r²SCAN run on orthorhombic Zr-Ta-Co compound ZrTa3Co2 (Fmm2) (remark: metallic, and in good metals electrons carry most of the heat) finished: bulk over shear modulus = 3.50, longitudinal sound speed = 4.64 km/s, transverse sound speed = 2.11 km/s, mean sound speed = 2.38 km/s, Debye temperature = 282 K, minimum lattice thermal conductivity = 0.78 W/(m K)
r²SCAN run on Pd8Al2B (C2/m) finished: states at the Fermi level = 0.36 per eV per atom
r²SCAN run on CuNi4S8 (F-43m) finished: plasma frequency = 2.46 eV, rms Fermi velocity = 3.05 ×10⁵ m/s, resistivity times mean free path = 25.4 ×10⁻¹⁶ Ω m², spin polarisation of current = 47 %
PBEsol run on CaMgIn (P-62m) finished: volume = 26.7 Å³/atom
r²SCAN shifted to the HSE06 gap run on orthorhombic Sc-Nb-Rh-Bi compound ScNbRh2Bi2 (Pmn2_1) finished: refractive index at long wavelengths = 4.26, electronic permittivity = 18.2, refractive index at 589 nm = 5.97, birefringence at long wavelengths = 0.009, birefringence at 589 nm = 0.113, onset of direct absorption at 1 per μm = 1.52 eV
HSE06 run on monoclinic PSe2 (C2/m) finished: computed least direct gap = 1.10 eV, computed band gap with spin-orbit coupling = 0.88 eV
r²SCAN+rVV10 with HSE06 band edges run on SrY2S4 (Cmcm), N on S's site, site 8f at 0 0.27 0.61 (remark: further charges may be stable) finished: unpaired electrons (charge +3) = 0.00, unpaired electrons (charge 0) = 1, unpaired electrons (charge -1) = 0.00
r²SCAN+rVV10 shifted to the HSE06 gap run on triclinic Er6IrI10 (erbium iridium iodide) (P-1) (remark: 4f levels left out) finished: direct absorption at 589 nm = 11 per μm
r²SCAN+rVV10 shifted to the HSE06 gap run on WMoSe2S2 (P3m1) finished: refractive index at 589 nm (across c) = 4.86, refractive index at 589 nm (along c) = 3.30
r²SCAN+rVV10 run on amorphous Zr53Hf32Si15 oxynitride with 38% N (remark: a learned potential made the glass; this method failed its lab check; its conductivities tend to be low) finished: Allen-Feldman thermal conductivity (600 K) = 1.01 W/(m K)
r²SCAN shifted to the HSE06 gap run on alpha-FeP4 finished: computed onset above band gap = 0.26 eV, onset of direct absorption at 10 per μm = 2.63 eV, direct absorption at 589 nm = 0.00 per μm, efficiency of an ideal solar cell 0.5 μm thick by direct absorption = 15.1 %
r²SCAN+U run on orthorhombic BiCrO3, at 300 K finished: lattice thermal conductivity (a) = 1.9 W/(m K), lattice thermal conductivity (b) = 1.8 W/(m K), lattice thermal conductivity (c) = 1.7 W/(m K)
r²SCAN run on tetragonal Y-Rh-Cu compound YRhCu2 (I4/mmm) finished: mean interband ε2 from 800 to 2500 nm = 19
r²SCAN+rVV10 run on orthorhombic Rb4AuO (rubidium gold oxide) (Cmcm) finished: states at Fermi level with spin-orbit coupling = 0.21 per eV per atom
r²SCAN run on tetragonal Ba-Co-Sn compound BaCo4Sn6 (I-42m) finished: formation energy = -0.05 eV/atom
r²SCAN+rVV10 shifted to the HSE06 gap run on rhombohedral GaGeS (R-3m) finished: computed onset above band gap = 0.56 eV, onset of direct absorption at 10 per μm = 3.02 eV, direct absorption at 589 nm = 2.8 per μm, efficiency of an ideal solar cell 0.5 μm thick by direct absorption = 16.0 %
r²SCAN+rVV10 run on C7H8N2O2 (P-1) finished: elastic constant (C45) = -4.5 GPa, elastic constant (C46) = -1.0 GPa, elastic constant (C56) = 4.2 GPa
r²SCAN+rVV10 run on trigonal NaCaLaCl6 (sodium calcium lanthanum chloride) (P-31c) finished: hole mass (in the ab plane) = 7.4 m_e, hole mass (along c) = 1.2 m_e
r²SCAN run on Hf4AlN2 (Cmcm) finished: shear modulus = 106 GPa, Young's modulus = 267 GPa, Poisson ratio = 0.26, density = 12.1 g/cm³, hydrostatic bulk modulus = 185 GPa, universal anisotropy index = 0.47
HSE06 run on (011) monoclinic BaMnP2O7 surface (P2_1/c), top layer Ba, then O, Mn and O, from the bulk band edges finished: surface electron affinity = 0.28 eV
HSE06 run on tetragonal Au2Cu2SnSb (gold copper tin antimonide) (I4mm), +1% biaxial strain in the (001) plane finished: density of states within about 0.2 eV of the Fermi level = 0.238 states/eV per atom, mean in-plane stress, positive in tension = 1.082 GPa
SevenNet-0 (machine-learned potential) run on tetragonal Ag-Sn-Bi compound AgSnBi (P4/nmm) finished: energy relative to the F-43m order = -6.043 meV/atom
r²SCAN run on tetragonal Nb5Te4 (niobium telluride) (I4/m), (100)-oriented surface finished: work function = 4.05 eV
r²SCAN run on Mg6Ir (Cmcm), (110) surface, ending in Mg over 2 Mg finished: surface energy = 0.88 J/m2